DFT results

| Crystal | Space group | Method | μ_n in the cell [cm2/V·s] | Hole mobility in the cell [cm2/V·s] |
|---|---|---|---|---|
| K2SiAs2 | Ibam | AMSET (on r2SCAN's bands) | 13.2 | 7.1 |